DFT results

1. orthorhombic manganese vanadium oxide (MnVO$_4$) (space group Imma), (112) slab, top layer a half layer of O, then a half layer of Mn, a half layer of O and O, from the bulk band edges: r2SCAN+U surface electron affinity 5.41 eV
2. alpha-YPS (space group P$\bar{1}$), (01$\bar{1}$) slab, top layer 3 O, then O, from the bulk band edges: r²SCAN surface electron affinity 2.19 eV
3. triclinic Ba$_2$Zn$_2$B$_6$O$_{13}$ (space group P$\bar{1}$), (001) slab, top layer Zn, then 2 O, from the bulk band edges: r²SCAN surface electron affinity 1.58 eV
4. tetragonal lutetium molybdenum oxide (Lu$_2$MoO$_6$) (space group I$\bar{4}$2m), (101) slab, 11.6 Å thick film: HSE06 surface electron affinity 2.75 eV
5. rhombohedral YHBrI (space group R3m), 2D form, 3-layer slab: TASK (remark: doubtful) surface electron affinity 2.67 eV
6. monoclinic barium hafnium oxide (BaHf$_2$O$_5$) (space group C2/m), (100) slab, top layer O, then HfO, from the bulk band edges: HSE06 surface electron affinity 1.07 eV
7. Zr2Ru3Sb2 (space group R3m), (01-15) surface, ending in Ru over Zr and Ru, from the bulk band edges: r²SCAN surface electron affinity 3.09 eV
8. monoclinic lanthanum aluminum chromium sulfide (La$_3$AlCrS$_7$) (space group P2$_1$), (10$\bar{1}$) slab, top layer 0.5 S (out of LaS), then a half layer of Cr, S, S, LaS$_{0.5}$ (out of LaS) and LaS, from the bulk band edges: HSE06 surface electron affinity 3.32 eV
9. filled skutterudite Ru₄CeP₁₂, (2 1 1)-oriented surface, top layer half a plane of P, then P, P, P and Ru₂P₂, from the bulk band edges: r²SCAN surface electron affinity 4.79 eV
10. monoclinic barium chromium oxide (Ba$_2$CrO$_5$) (space group C2/m), (20$\bar{1}$) slab, top layer 2 O, then Cr, from the bulk band edges: r²SCAN surface electron affinity 3.50 eV
11. tetragonal Sr$_2$Cu$_2$CoO$_2$S$_2$ (space group I4/mmm), (103) slab, top layer a half layer of OS$_2$, then Cu, from the bulk band edges: r²SCAN surface electron affinity 3.00 eV
12. cubic strontium zirconium trioxide, (100) slab, top layer SrO, then ZrO$_2$, from the bulk band edges: HSE06 surface electron affinity 0.58 eV
13. orthorhombic copper bismuth sulfide (CuBiS$_2$) (space group Fdd2), (100) slab, 3.8 Å thick film: r²SCAN surface electron affinity 2.95 eV
14. β-NiB$_4$O$_7$, (100) slab, top layer O, then B, from the bulk band edges: HSE06 surface electron affinity 5.77 eV
15. tetragonal ordered BeGe$_{0.5}$Si$_{0.5}$As$_2$ (space group I$\bar{4}$), (110) slab, top layer As, then BeSi, from the bulk band edges: r²SCAN surface electron affinity 4.43 eV
16. tetragonal barium zirconium selenide (Ba$_3$Zr$_2$Se$_7$) (space group I4/mmm), (001) slab, top layer Se, then Ba, from the bulk band edges: HSE06 surface electron affinity 3.75 eV